Calculations on NaMgNiAtO6 in P312 with r2SCAN+U yield a mean Bader charge (Na) of 0.91 e, a mean Bader charge (Mg) of 1.74 e, a mean Bader charge (Ni) of 1.34 e, a mean Bader charge (At) of 3.24 e and a mean Bader charge (O) of -1.21 e.
Calculations on MgZn2TeO6 in C2/c with r2SCAN meta-GGA yield a mean Bader charge (Mg) of 1.76 e, a mean Bader charge (Zn) of 1.36 e, a mean Bader charge (Te) of 3.44 e and a mean Bader charge (O) of -1.32 e.
With r2SCAN meta-GGA, we obtain for Zr₃ZnN in Cmcm, no. 63 a mean Bader charge (Zr) of 1.22 e, a mean Bader charge (Zn) of -1.66 e and a mean Bader charge (N) of -1.99 e.
Calculations on Y4C2As in Cmcm with r2SCAN meta-GGA yield a mean Bader charge (Y) of 1.67 e, a mean Bader charge (C) of -2.31 e and a mean Bader charge (As) of -1.96 e.
With r2SCAN meta-GGA, we obtain for ScZrNi in Cm a mean Bader charge (Sc) of 1.26 e, a mean Bader charge (Zr) of 0.58 e and a mean Bader charge (Ni) of -1.85 e.
Calculations on YRhIrGe₂ in I4̄m2, no. 119 with r2SCAN meta-GGA yield a mean Bader charge (Y) of 1.78 e, a mean Bader charge (Rh) of -0.63 e, a mean Bader charge (Ir) of -1.05 e and a mean Bader charge (Ge) of -0.05 e.
Calculations on K3Nd3P4S16 in C2/c with r2SCAN+rVV10 yield a mean Bader charge (K) of 0.85 e, a mean Bader charge (Nd) of 1.98 e, a mean Bader charge (P) of 1.59 e and a mean Bader charge (S) of -0.93 e.
With r2SCAN+rVV10, we obtain for C₂₈H₁₈Eu₂N₄O₁₆S₂ in P1̄, no. 2 a mean Bader charge (N) of -1.35 e, a mean Bader charge (H) of 0.28 e, a mean Bader charge (Eu) of 2.19 e, a mean Bader charge (C) of 0.37 e, a mean Bader charge (O) of -1.32 e and a mean Bader charge (S) of 3.37 e.
With r2SCAN meta-GGA, we obtain for Y₄Mg₃Ru₂ in P2/m, no. 10 a mean Bader charge (Y) of 1.28 e, a mean Bader charge (Mg) of 0.13 e and a mean Bader charge (Ru) of -2.75 e.
Calculations on Na₃Y₃PuSe₈ in R3̄m, no. 166 with r2SCAN+rVV10 yield a mean Bader charge (Na) of 0.86 e, a mean Bader charge (Y) of 1.97 e, a mean Bader charge (Pu) of 1.82 e and a mean Bader charge (Se) of -1.29 e.
With r2SCAN meta-GGA, we obtain for Sc₂MgPd₂Zn₂ in C2/m, no. 12 a mean Bader charge (Sc) of 1.55 e, a mean Bader charge (Mg) of 1.51 e, a mean Bader charge (Pd) of -1.86 e and a mean Bader charge (Zn) of -0.45 e.
Calculations on Sr4Pd4O11 in Pm with r2SCAN meta-GGA yield a mean Bader charge (Sr) of 1.62 e, a mean Bader charge (Pd) of 1.27 e and a mean Bader charge (O) of -1.05 e.
With r2SCAN+rVV10, we obtain for C₁₀H₂₂Cl₂CuN₂O₈S₂ in P1̄, no. 2 a mean Bader charge (N) of -1.08 e, a mean Bader charge (H) of 0.10 e, a mean Bader charge (Cu) of 0.92 e, a mean Bader charge (C) of 0.09 e, a mean Bader charge (O) of -1.06 e and a mean Bader charge (S) of 0.01 e.
Calculations on Y3Au3Al8 in C2/m with r2SCAN meta-GGA yield a mean Bader charge (Y) of 1.60 e, a mean Bader charge (Au) of -2.93 e and a mean Bader charge (Al) of 0.50 e.
With r2SCAN meta-GGA, we obtain for MgPt₇As₂ in I4/mmm, no. 139 a mean Bader charge (Mg) of 1.67 e, a mean Bader charge (Pt) of -0.37 e and a mean Bader charge (As) of 0.46 e.
With r2SCAN meta-GGA, we obtain for Y₄FeSb in C2/c, no. 15 a mean Bader charge (Y) of 1.12 e, a mean Bader charge (Fe) of -2.30 e and a mean Bader charge (Sb) of -2.17 e.
With r2SCAN meta-GGA, we obtain for NaYP₄O₁₂ in P2₁/c, no. 14 a mean Bader charge (Na) of 0.91 e, a mean Bader charge (Y) of 2.42 e, a mean Bader charge (P) of 3.88 e and a mean Bader charge (O) of -1.57 e.
Calculations on Ti₄Mn₃Ru in Pmmm, no. 47 with r2SCAN meta-GGA yield a mean Bader charge (Ti) of 1.19 e, a mean Bader charge (Mn) of -0.99 e and a mean Bader charge (Ru) of -1.77 e.
Calculations on LaCuPF in P4/nmm, no. 129 with r2SCAN meta-GGA yield a mean Bader charge (La) of 1.90 e, a mean Bader charge (Cu) of 0.18 e, a mean Bader charge (P) of -1.25 e and a mean Bader charge (F) of -0.83 e.
With r2SCAN meta-GGA, we obtain for CuAl6Si2 in P-62m a mean Bader charge (Cu) of -3.37 e, a mean Bader charge (Al) of 1.42 e and a mean Bader charge (Si) of -2.57 e.
With r2SCAN meta-GGA, we obtain for Hf₂IrAl₃ in P6₃/mmc, no. 194 a mean Bader charge (Hf) of 1.22 e, a mean Bader charge (Ir) of -4.48 e and a mean Bader charge (Al) of 0.68 e.
Calculations on Cs₂NaAg₃F₁₂ in R3̄, no. 148 with r2SCAN meta-GGA yield a mean Bader charge (Cs) of 0.95 e, a mean Bader charge (Na) of 0.91 e, a mean Bader charge (Ag) of 1.52 e and a mean Bader charge (F) of -0.62 e.
Calculations on Ru₃Ir₅ in I4̄m2, no. 119 with r2SCAN meta-GGA yield a mean Bader charge (Ru) of 0.29 e and a mean Bader charge (Ir) of -0.18 e.
With r2SCAN meta-GGA, we obtain for K₂Mg[B₆O₇(OH)₆]₂·4H₂O in P1̄, no. 2 a mean Bader charge (K) of 0.90 e, a mean Bader charge (Mg) of 1.78 e, a mean Bader charge (H) of 0.63 e, a mean Bader charge (B) of 2.43 e and a mean Bader charge (O) of -1.51 e.